First-principles data

r²SCAN run on Co5NiIr6 in Immm, No. 71 finished: magnetic moment per atom = 0.00 μB per atom